Crystal, Space group, Case, Theory, Remark, Result
CoSc2O, R-3m, -2% [0001] uniaxial strain, r2SCAN, -, mean transverse strain ε_trans 0.555 %
BaNiIO6, P312, -, HSE06, -, calculated bandgap energy 2.18 eV
Rh3Zn2Ge2, R-3m, -, r2SCAN, -, bare Drude plasma energy 5.45 eV; lowest unscreened intraband plasma energy over electric-field directions 4.14 eV; first (lowest) plasmon energy 19.06 eV; plasmonic quality factor −ε1/ε2 at 633 nm 0.12; absorptance averaged over the solar spectrum in the opaque limit 42 %; VLT (10 nm film) 28 %
Li4Ca(BO3)2, Pnnm, "oxygen vacancy, 4g (0.07, 0.65, 0)", HSE06, further charges may be stable, ε(+/2+) − Ev 3.14 eV; Ec − ε(+/2+) 3.54 eV; ε(0/+) − Ev 3.34 eV; Ec − ε(0/+) 3.34 eV
melt-quenched amorphous Ge8Se36S56 (at.%), -, -, r2SCAN+rVV10, a learned potential made the glass; this method failed its lab check; its conductivities tend to be low, Allen–Feldman thermal conductivity κAF at T = 100 K 0.116 W m-1 K-1; Allen–Feldman thermal conductivity κAF at T = 150 K 0.123 W m-1 K-1; Allen–Feldman thermal conductivity κAF at T = 200 K 0.125 W m-1 K-1; Allen–Feldman thermal conductivity κAF at T = 250 K 0.127 W m-1 K-1; Allen–Feldman thermal conductivity κAF at T = 400 K 0.129 W m-1 K-1; Allen–Feldman thermal conductivity κAF at T = 500 K 0.129 W m-1 K-1
delta′-SrSiO3, P21/c, -, r2SCAN+SOC, -, SOC-induced valence-band spin splitting 0.00 meV; valence-band spin-splitting coefficient α 0.00 eV Å; spin splitting ΔCB 0.00 meV; linear spin-splitting coefficient of the conduction band 0.00 eV Å
CaPdZn2Si, Imm2, -, r2SCAN, "metallic, and in good metals electrons carry most of the heat", K/μ 3.06; longitudinal wave velocity 4.60 km/s; vt 2.19 km/s; mean sound velocity vm 2.47 km/s; Debye characteristic temperature 281 K; minimum lattice thermal conductivity 0.73 W m-1 K-1
galenobismutite (PbBi2S4), -, -, HSE06+D3, -, aggregate shear modulus 32.4 GPa; polycrystalline elastic modulus E 82.4 GPa; ν_iso 0.271; elastic stiffness c11 92.1 GPa; elastic stiffness c12 38.6 GPa; elastic stiffness c13 34.3 GPa